DFT results

Calculations on a (10-10)-oriented Sr<sub>2</sub>CaAg<sub>6</sub> surface (P6/mmm) (film thickness 14.1 Å) with PBEsol yield an E<sub>surf</sub> of 0.82 J/m2. With r2SCAN, we obtain for the Ta₂NbWRu₂(100) surface (Cmmm) (8.9 Å thick) an E<sub>surf</sub> of 2.72 J/m2. Calculations on the (001) surface of WNiPt (Pnma) (no spin) with r2SCAN yield an E<sub>surf</sub> of 2.63 J/m2. Calculations on a (10-14)-oriented MgTi<sub>4</sub>Co<sub>5</sub> surface (R-3m) with r2SCAN yield an E<sub>surf</sub> of 2.50 J/m2. Calculations on a (010)-oriented MgCdZnTe<sub>3</sub> surface (Cm) (film thickness 6.7 Å) with HSE06 yield an E<sub>surf</sub> of 0.30 J/m2. With r2SCAN, we obtain for the (103) surface of FePd2 (I4/mmm) (ending in FePd2 over FePd2) an E<sub>surf</sub> of 1.63 J/m2. Calculations on a (01-11)-oriented InGaTe surface (P3m1) with r2SCAN yield an E<sub>surf</sub> of 0.24 J/m2. With vdW-DF3-opt1, we obtain for a (10-11)-oriented MgNi<sub>6</sub>Ge<sub>6</sub> surface (P6/mmm) (film thickness 11.4 Å) (remark: doubtful: it includes the strain energy of another functional's geometry) an E<sub>surf</sub> of 1.26 J/m2. Calculations on a (100)-oriented Ba<sub>3</sub>Ti<sub>2</sub>O<sub>7</sub> surface (I4/mmm) (outermost layer Ba<sub>3</sub>Ti<sub>2</sub>O<sub>7</sub>, subsurface Ba<sub>3</sub>Ti<sub>2</sub>O<sub>7</sub>) with r2SCAN yield an E<sub>surf</sub> of 1.07 J/m2. Calculations on a (100)-oriented PmMg surface (Pm-3m) with r2SCAN yield an E<sub>surf</sub> of 0.96 J/m2. With r2SCAN, we obtain for a (11-21)-oriented MgAuIn surface (P-62m) an E<sub>surf</sub> of 0.70 J/m2. With r2SCAN, we obtain for a (111)-oriented ordered W<sub>0.75</sub>Mo<sub>0.25</sub> surface (Fm-3m) an E<sub>surf</sub> of 3.63 J/m2. Calculations on the (102) surface of chalcopyrite ZnGeP2 (I-42d) with r2SCAN yield an E<sub>surf</sub> of 0.93 J/m2. With r2SCAN, we obtain for a (20-25)-oriented CaNd<sub>3</sub>Sc<sub>4</sub>Te<sub>8</sub> surface (R3m) an E<sub>surf</sub> of 0.52 J/m2. Calculations on the (0001) surface of Y3Ge2 (R-3) with PBEsol yield an E<sub>surf</sub> of 1.03 J/m2. With r2SCAN+rVV10, we obtain for a (0001)-oriented InZrS<sub>3</sub> surface (P-31m) an E<sub>surf</sub> of 0.15 J/m2. Calculations on a (10-10)-oriented anti-CdI2-type Ag<sub>2</sub>F surface with r2SCAN+rVV10 yield an E<sub>surf</sub> of 0.99 J/m2. Calculations on a (100)-oriented Ta<sub>4</sub>VGe<sub>3</sub> surface (I4/mcm) (film thickness 10.0 Å) with PBEsol yield an E<sub>surf</sub> of 2.75 J/m2. With optB88-vdW, we obtain for the (100) surface of Sr2NiH5 (I4mm) (7.8 Å film) (remark: doubtful: it includes the strain energy of another functional's geometry) an E<sub>surf</sub> of 0.94 J/m2. With r2SCAN+rVV10, we obtain for a (100)-oriented Cr<sub>3</sub>TeSe<sub>2</sub> surface (Cmcm) an E<sub>surf</sub> of 0.75 J/m2. Calculations on the (111) surface of TaNb2Si2 (P4/mbm) with r2SCAN yield an E<sub>surf</sub> of 2.32 J/m2. Calculations on the (001) surface of CoGa2Se4 (I-4) (ending in half a plane of Ga over 2 Se) with r2SCAN yield an E<sub>surf</sub> of 0.69 J/m2. With N12, we obtain for a (11-20)-oriented ordered In<sub>0.25</sub>Al<sub>0.75</sub>Sb surface (R3m) (film thickness 6.6 Å) (remark: doubtful: it includes the strain energy of another functional's geometry) an E<sub>surf</sub> of 0.50 J/m2. Calculations on a (041)-oriented CaBi<sub>2</sub> surface (Cmcm) with r2SCAN+rVV10 yield an E<sub>surf</sub> of 0.64 J/m2.